Y₃NbRu₄ (No. 123), neutral Y vacancy (V_Y) (14-fold site), 32-atom cell, from the pure elements by DFT-r2SCAN => E_form 4.54 eV
In2AlGaP2Sb2 (Cm), -2.4% biaxial strain in the (010) plane by DFT-r2SCAN => lowest ω_opt(Γ) (< 0 if imaginary) 41.62 cm^-1
Ge₃Se₇ (No. 1) by r2SCAN+rVV10 => net magnetization 0.00 μB/atom
In₃GaAsBi₃ (No. 160) by PET-OMat-S (machine-learned potential) => mean atomic volume 35.9 Å³/atom
P-3m1 La2O3(0001) on Fm-3m SrF2(111) by r2SCAN+rVV10 with HSE06 band edges => valence band discontinuity ΔE_v (positive if higher in La₂O₃) 3.01 eV, conduction band discontinuity ΔE_c (positive if higher in La₂O₃) -0.782 eV
Mn₄ZnAlC₂ (No. 187) by DFT-r2SCAN => net magnetization 0.00 μB/atom
LaN(100)/Sr₃Sn₂O₇(100) interface by r2SCAN+rVV10 with HSE06 band edges => valence band discontinuity ΔE_v (positive if higher in LaN) 3.08 eV, conduction band discontinuity ΔE_c (positive if higher in LaN) -0.412 eV
Sc4C3 (I-43d) by Boltzmann equation in r2SCAN => fractional contribution of intermode tunnelling to κ_ph at T = 300 K from the phonon Boltzmann equation in r2SCAN 7.31 %, max-to-min anisotropy ratio of the phonon thermal conductivity at 300 K from r²SCAN BTE calculations 1.00, r2SCAN BTE phonon thermal conductivity κ_ph in the direction of poorest heat conduction at 300 K 10.58 W/(m·K), mean phonon Γ/ω at 300 K (r2SCAN BTE) 1.03 %, average lattice thermal conductivity at 300 K from the Boltzmann transport equation with r2SCAN 10.58 W/(m·K), r2SCAN orientationally averaged lattice thermal conductivity κ_lat for 50 nm grains at 300 K 7.3 W/(m·K)